Simulation summary

* BiTaO4 [Cm], (010) surface, 5.9 Å film: PET-OMAD-S (machine-learned potential) specific surface energy 0.51 J/m²
* (1 0 0) ScY3O6 surface [Cmc2_1], terminated by Y over 2 O, from the bulk band edges: HSE06 hybrid DFT surface ionisation energy 4.59 eV
* AlB2-type CrB2 [P6/mmm], neutral Cr vacancy, Cr-rich: r2SCAN meta-GGA formation energy before relaxation 1.56 eV, change in total magnetization 1 μB
* LuKO2 [R-3m]: r2SCAN meta-GGA maximum phonon wavenumber 530 1/cm, highest long-wavelength LO phonon frequency ωLO 523 1/cm, phonon band center 262 1/cm, Debye temperature from the mean phonon frequency 502 K, largest phonon band gap 12 1/cm, zero-point energy correction 48.7 meV per atom